compound, space group, case, theory, remark, mean electron effective mass [electron masses]
tetragonal CrCu2S4, "I-42m, No. 121", -, r2SCAN+rVV10, -, 2.20
Lu2Mn2O7, Fd-3m, -, r2SCAN+U, -, 1.00
ordered Sb2S0.5Se0.5Te2, -, "sheet, uniaxial strain of +2% parallel to the shortest primitive vector", PBEsol, -, 0.11
monoclinic HBO2 (metaboric acid), "P21/c, No. 14", -, r2SCAN+rVV10, -, 0.57
monoclinic BeCd2HgTe4, "Cm, No. 8", -, PBEsol, -, 0.06
monoclinic HfNa2S3SeZn, "Cm, No. 8", -, MS-B86bl, -, 0.64
trigonal FeGaIrO6, "P-31c, No. 163", -, r2SCAN+U, -, 1.10
triclinic C4H14MoN2S4, "P-1, No. 2", -, r2SCAN+rVV10, -, 6.50
monoclinic Ba2O11P2TeZn2, "P21/c, No. 14", -, r2SCAN, -, 13.00
Ba2HgSOBr2, Cm, -, HISS+SOC, -, 0.56
YScO2H2, P-4m2, -, PBEsol, -, 0.83
C8H6CdCl2N4, Cmcm, -, r2SCAN+rVV10, -, 4.60
Ba3PdO4, I4/mmm, -, PBEsol, doubtful, 0.55
Cs2K2HgSb2, R-3m, -, HLE16, -, 0.55
orthorhombic BrF3PdTl2, "Amm2, No. 38", -, GAM, doubtful: it relaxed to a cell whose proportions differ from the given one's by over 8%, 1.07
monoclinic Cd3(AsO4)2 (cadmium arsenate), "P21/c, No. 14", -, r2SCAN, -, 0.32
trigonal Cl6MgRbRh, "P312, No. 149", -, r2SCAN+rVV10, -, 9.60
orthorhombic As2La4O3S6, "Iba2, No. 45", -, r2SCAN, -, 0.97
RaAl2Si2O8, P-3, -, r2SCAN, -, 0.48
trigonal Cl6LiMnNa, "P312, No. 149", -, r2SCAN+U, -, 4.30
monoclinic Be3K2Se4, "P2/c, No. 13", -, r2SCAN, -, 0.46
tetragonal VF5 (vanadium pentafluoride), "P4/n, No. 85", -, r2SCAN+D3(BJ), doubtful, 9.06
Na3TlAs2, Ibam, -, r2SCAN+rVV10, -, 0.23
monoclinic PbTa2O6 (lead metatantalate), "C2/m, No. 12", -, r2SCAN, -, 1.00
monoclinic C14H14ClN3O2, "P21, No. 4", -, r2SCAN+rVV10, -, 4.50
monoclinic O7Sb2Zn2, "C2/m, No. 12", "uniaxial [001] strain of +2.4%, laterally clamped", r2SCAN, -, 0.29
orthorhombic Cs2N12Zn, "Pca21, No. 29", -, r2SCAN, -, 4.20
tetragonal ordered NaBa0.5Sr0.5As, "P-4m2, No. 115", -, N12, -, 0.17
monoclinic InO12Pu3Tl2, "C2, No. 5", -, r2SCAN, -, 2.90
Bi2TeSe2, R3m, -, r2SCAN+rVV10, -, 0.19
orthorhombic Cl2O2Se, "Fdd2, No. 43", under an applied pressure of 8 GPa, GLLB-SC, -, 0.65
monoclinic IrO6SnSr2, "P21/c, No. 14", -, r2SCAN, -, 8.50